Calculated properties

| Crystal | Space group | System | Theory | Result |
|---|---|---|---|---|
| C₁₂H₁₄Cl₄N₄O₂Pt | No. 2 | - | r²SCAN+rVV10 | gap slope with pressure 71.2 meV/GPa; theoretical gap slope with log volume -1.13 eV; theoretical least direct gap slope with log volume -1.40 eV; hydrostatic bulk modulus 15.8 GPa |
| Mg₃ZnO₄ (magnesium zinc oxide) | No. 166 | T = 300 K | DFT (r2SCAN) | lattice thermal conductivity 13 W/(m K); isotopically pure lattice thermal conductivity 14 W/(m K); lattice thermal conductivity in 100 nm grains 9.6 W/(m K); lattice thermal diffusivity 3.9 mm²/s; isochoric heat capacity 3.38 MJ/(m³ K); heat capacity weighted anharmonic linewidth percent of frequency 1.6 |